cubic calcium metasilicate perovskite [Pm3̄m, #221] by HSE06 → calculated band gap 5.85 eV